Computed values

BaCaO6Ti2 (P4/mmm, no. 123) was studied in CHGNet 0.3.0 (machine-learned potential), where its unit cell volume (10 atoms) equals 124.5 Å³.
LaNaSe4 (P4/nbm, no. 125) was studied in r2SCAN+rVV10, where its unit cell volume equals 307.3 Å³ and its number of formula units Z equals 2.